Simulation summary

| compound | space group | functional | effective density of states in the valence band at 300 K [cm⁻³] | VB1–VB2 splitting in the spin channel of the VBM [eV] | separation of the valence-band edges of the two spin channels [eV] |
|---|---|---|---|---|---|
| cubic PdNiRb2Cl6 | Fm-3m, #225 | r2SCAN+U | 2.2e+20 | 0.00 | 0.42 |